Calculated properties

DFT (r2SCAN) run on orthorhombic Ni5Pd [Cmmm, #65] finished: conventional cell volume = 136.0 Å³, number of formula units Z = 2
DFT (PBEsol) run on cubic ZrFeCo4 [F-43m, #216] finished: unit cell volume (24 atoms) = 293.7 Å³
DFT (PBEsol) run on trigonal RuAl2 [P-3m1, #164] finished: unit cell volume = 44.06 Å³, number of formula units Z = 1
DFT (PBE) run on Al [Fm-3m] finished: unit cell volume (4 atoms) = 65.73 Å³
r²SCAN+rVV10 run on La3BiS3 [R3c] finished: unit cell volume (hexagonal axes, Z = 6) = 1105 Å³
DFT (r2SCAN) run on Cu2ZrS3 [C2/c] finished: cell volume V = 453.4 Å³, number of formula units Z = 4, volume per atom = 18.89 Å³
PET-OMat-S (machine-learned potential) run on YAlSi2 [P-3m1] finished: volume of the unit cell = 157.6 Å³, number of formula units Z = 2
r²SCAN+rVV10 run on triclinic C10H21NO7Zn [P-1, #2] finished: unit cell volume (80 atoms) = 633.6 Å³, volume per atom = 7.920 Å³
DFT (r2SCAN) run on Pd3Tl2SeS [R3m] finished: volume of the conventional unit cell (hexagonal axes) = 434.5 Å³, number of formula units Z = 3
r²SCAN+U+rVV10 run on monoclinic K2BaMnBr6 [P21/c, #14] finished: conventional cell volume (Z = 2) = 672.2 Å³, volume per atom = 33.61 Å³
DFT (r2SCAN) run on orthorhombic Ru2MnGe [Cmcm, #63] finished: unit cell volume = 214.7 Å³, number of atoms in the cell = 16, volume per atom = 13.42 Å³
r²SCAN+rVV10 run on rhombohedral Ni5Zn3GaAs [R3m, #160] finished: unit cell volume (hexagonal axes) = 351.3 Å³, number of formula units Z = 3